DFT results

When NH$_{4}$VBP$_{2}$O$_{8}$(OH) (P2$_{1}$/c) is calculated with r2SCAN+U, the V$_{zz}$(N) is -0.79 ×10²¹ V/m², the N quadrupolar asymmetry parameter η$_{Q}$ is 0.76, the magnitude of the N quadrupole coupling constant is 0.392 MHz, the max. NQR freq. (N) is 0.368 MHz, the V$_{zz}$(V) is -8.29 ×10²¹ V/m² and the V quadrupolar asymmetry parameter η$_{Q}$ is 0.27. We ran DFT (r2SCAN) on Ca$_{2}$Pd$_{3}$As (R$\bar{3}$m) (remark: metallic, and in good metals electrons carry most of the heat) and found that its ratio of bulk to shear moduli (K/G) is 2.89, its longitudinal sound velocity is 4.47 km s⁻¹, its transverse speed of sound is 2.17 km s⁻¹, its Debye-averaged speed of sound is 2.44 km s⁻¹, its Debye temperature θ$_{D}$ is 274 K and its minimum lattice thermal conductivity is 0.69 W/m-K. We ran DFT (r2SCAN) on BiGa$_{3}$(BO$_{3}$)$_{4}$ (R32) and found that its average atomic basin volume of bismuth from Bader analysis is 16.6 Å^3, its average atomic basin volume of gallium from Bader analysis is 6.9 Å^3, its average atomic basin volume of boron from Bader analysis is 1.4 Å^3 and its average atomic basin volume of oxygen from Bader analysis is 12.7 Å^3. We ran DFT (r2SCAN) on MgSiO$_{3}$ post-perovskite (at T = 300 K) and found that its lattice thermal conductivity along the a axis within a single 100 nm grain is 20 W/m-K, its lattice thermal conductivity along the b axis within a single 100 nm grain is 5.7 W/m-K and its lattice thermal conductivity κ$_{L}$ of an individual 100 nm crystallite along the c axis is 12 W/m-K. When GdWO4Br (P-1) is calculated with r2SCAN shifted to the HSE06 gap, the refractive index at 589 nm for light polarized at 8° to b is 1.93, the refractive index for 589 nm light polarised at an angle of 12° to the a-axis is 2.01 and the RI at 589 nm (close to the ab-plane normal) is 2.05. We ran r2SCAN+rVV10 on TaS$_{2}$(0001) (P6$_{3}$/mmc) grown on TiSi$_{2}$(001) (Fddd), coincidence cell 4 and found that its ideal work of separation (W$_{sep}$) is 1.64 J m⁻², its closest atomic contact across the interface is 2.34 Å and its Φ(film) − Φ(substrate) is 2.39 eV. When Tb$_{3}$CuGeSe$_{7}$ (P6$_{3}$) is calculated with DFT (r2SCAN), the elastic constant C$_{11}$ is 111 GPa, the elastic constant C$_{12}$ is 37.9 GPa, the elastic constant C$_{13}$ is 46.5 GPa, the elastic constant C$_{33}$ is 57.2 GPa and the elastic constant C$_{44}$ is 32.5 GPa. When ordered ScTiGe$_{0.5}$Si$_{0.5}$ (P4mm) is calculated with DFT (r2SCAN), the plasma energy ħω_p is 2.24 eV, the v$_{F}$,rms is 2.93 ×10⁵ m/s, the electrical resistivity times electron MFP is 30.8 ×10⁻¹⁶ Ω m², the minimum plasma frequency is 0.42 eV, the maximum plasma energy ħω_p is 2.73 eV and the product of resistivity and electron mean free path along the most favourable axis is 20.9 ×10⁻¹⁶ Ω m². We ran r2SCAN+rVV10 on SiGe(110) (F$\bar{4}$3m) on a Ge(110) (Fd$\bar{3}$m) substrate, coincidence cell 2 (remark: this method missed its lab check) and found that its valence band step from the substrate to the film is -0.34 eV and its conduction band step from the substrate to the film is -0.03 eV. We ran r2SCAN + spin-orbit coupling on Sr$_{3}$TeSe$_{2}$ (P$\bar{3}$m1) and found that its Seebeck coefficient along a at zero doping and T = 900 K is -390 uV/K and its undoped thermopower at 900 K with ∇T along c is -1111 uV/K. We ran r2SCAN+U on a (001)-oriented surface of Cs$_{2}$KCoF$_{6}$ (Immm) (half a layer of Cs termination above F, from the bulk band edges) and found that its conduction band minimum below the vacuum level is 3.31 eV. We ran r2SCAN + spin-orbit coupling on In$_{4}$S$_{3}$ (Pnnm) (remark: The undoped crystal's own electrons and holes change the coefficient by 10 μV/K or more up to 10¹⁸ per cm³ at 900 K, and the second set's often at heavier doping and lower temperature too. Those values hang on the gap, and on giving electrons and holes the same relaxation time. r2SCAN usually makes a gap too narrow. HSE06 gives these bands a gap of 1.03 eV) and found that its intrinsic carrier conc. (T = 600 K) is 1.1e+16 cm^-3 and its intrinsic carrier conc. (T = 900 K) is 3e+17 cm^-3.